- monoclinic TiLa2O3S2 (#8): an independent-particle absorption spectrum (r²SCAN, shifted to G0W0's gap) spread in the absorption edge across light polarizations 0.23 eV, theoretical offset of the absorption edge above Eg 0.15 eV
- IrReAs2Te2 (P21), gap: HSE06, wavelength: 589, thickness: 500: r²SCAN+rVV10 with independent particles and HSE06's gap spread in the absorption edge across light polarizations 0.20 eV, absorption coefficient at 589 nm 30.23 per μm, photovoltaic efficiency limit for an absorber thickness of 500 nm 23.5 %, IPA optical dielectric constant 19.08